DFT results

AuGaS2 [Cc], H_i defect
functional: r2SCAN with HSE06 band edges
remark: further charges may be stable
ZPL energy for hole capture by the -1 charge state: 1.30 eV
d_FC (hole capture, initial charge state -1): 0.83 eV
avg. phonon energy (h⁺ capture at q = -1): 77 meV
classical activation energy for non-radiative capture of a hole by the defect with charge -1: 0.07 eV

C2FrLaO6 [C2/c]
functional: r²SCAN
E above hull: 0.0 meV atom⁻¹
density: 4.94 g/cm³
formation enthalpy with spin-orbit coupling: -2.285 eV/atom